Simulation summary

Ge₈Si₇C (Cm, #8) was studied in PET-OMat-S (machine-learned potential), where its cell volume V equals 652.2 Å³ and its number of formula units Z equals 2. Within r2SCAN+rVV10, RbKAl₂F₈ (Cmmm, #65) is found to have a cell volume V of 314.0 Å³ and a number of formula units Z of 2. B₃AlIn₂N₆ (P31m, #157) was studied in DFT (PBEsol), where its cell volume V equals 115.4 Å³ and its number of formula units Z equals 1. Within DFT (r2SCAN), Ca₂Au₂O₃ (P4/mmm, #123) is found to have a cell volume V (Z = 1) of 107.5 Å³. Within PBE0, Sr2Si5N8 (Pmn21) is found to have a cell volume V of 362.7 Å³ and a number of formula units Z of 2. Within r2SCAN+D3(BJ), MgRh₅ (P6̄2m, #189) is found to have a cell volume V of 83.17 Å³ and a number of formula units Z of 1. Ta₅W (P2/m, #10) was studied in DFT (r2SCAN), where its cell volume V (Z = 1) equals 105.7 Å³. Within r2SCAN+rVV10, Cr₂Mo₂Te₅ (P1̄, #2) is found to have a cell volume V (54 atoms) of 1337 Å³. cubic La2O3 (Ia-3) was studied in HSEsol, where its cell volume V equals 1430 Å³ and its number of formula units Z equals 16. Within DFT (r2SCAN), Mg₆PtAg₂ (P3̄m1, #164) is found to have a cell volume V (9 atoms) of 167.6 Å³ and a volume per atom of 18.62 Å³. Within DFT (r2SCAN), SrPtIn₂ (Cmcm, #63) is found to have a cell volume V (16 atoms) of 393.1 Å³. Within DFT (PBEsol), GaAl₂BN₄ (Pm, #6) is found to have a cell volume V of 75.99 Å³, a number of formula units Z of 1 and a volume per atom of 9.499 Å³. Within DFT (PBEsol), SrPbZr₂O₆ (Amm2, #38) is found to have a cell volume V of 280.8 Å³ and a number of atoms in the cell of 20. Within PBE0, BeCO3 (P4122) is found to have a cell volume V (Z = 4) of 203.2 Å³ and a volume per atom of 10.16 Å³. PdO₂ (P4₂/mnm, #136) was studied in DFT (PBE), where its cell volume V (6 atoms) equals 67.49 Å³. rock-salt PbSe was studied in DFT (r2SCAN), where its cell volume V equals 235.9 Å³, its number of formula units Z equals 4 and its volume per atom equals 29.48 Å³. Within r2SCAN+rVV10, HfTaWSb (Cmcm, #63) is found to have a cell volume V of 304.6 Å³, a number of formula units Z of 4 and a volume per atom of 19.04 Å³. Within DFT (PBEsol), CaRuO₂S (P4/mmm, #123) is found to have a cell volume V (5 atoms) of 72.76 Å³. Within vdW-DF2, V₂TiMoS₈ (Pmm2, #25) is found to have a cell volume V (12 atoms) of 240.4 Å³ and a volume per atom of 20.03 Å³. BaSr2Zn3O6 (C2) was studied in DFT (PBEsol), where its cell volume V (24 atoms) equals 371.1 Å³. CdAlAsSe (R3m, #160) was studied in DFT (r2SCAN), where its cell volume V (hexagonal axes) equals 304.1 Å³ and its number of formula units Z equals 3. In₃Se₂S₂ (C2/m, #12) was studied in DFT (r2SCAN), where its cell volume V (14 atoms) equals 336.3 Å³. Within PET-MAD-S 1.6 (machine-learned potential), Na₄BaP₂ (R3̄m, #166) is found to have a cell volume V (hexagonal axes, 21 atoms) of 530.2 Å³. Ti₃Co₃PbSi₂ (P6̄2m, #189) was studied in DFT (PBEsol), where its cell volume V equals 126.8 Å³ and its number of formula units Z equals 1. Within r2SCAN+rVV10, Na₄Ag₂MnCl₈ (I4/mmm, #139) is found to have a cell volume V (30 atoms) of 669.0 Å³. FeNbTe₂ (P2₁/c, #14) was studied in r2SCAN+rVV10, where its cell volume V equals 380.8 Å³ and its number of formula units Z equals 4. Ti₂CuB₂ (P4/mbm, #127) was studied in optB86b-vdW, where its cell volume V (Z = 2) equals 107.1 Å³. W₃Hg (Pm3̄n, #223) was studied in rMS-RPBEl, where its cell volume V equals 131.9 Å³, its number of atoms in the cell equals 8 and its volume per atom equals 16.49 Å³. RaNiSi (Pnma, #62) was studied in DFT (r2SCAN), where its cell volume V (Z = 4) equals 314.5 Å³ and its volume per atom equals 26.21 Å³. GeS (Cmcm, #63) was studied in r2SCAN+rVV10, where its cell volume V equals 160.4 Å³ and its number of formula units Z equals 4. NaLiSe (P4/nmm, #129) was studied in DFT (r2SCAN), where its cell volume V (6 atoms) equals 119.2 Å³ and its volume per atom equals 19.86 Å³. Within SevenNet-0 (machine-learned potential), Sr₂ZrNbO₆ (I4/m, #87) is found to have a cell volume V of 279.3 Å³ and a number of formula units Z of 2.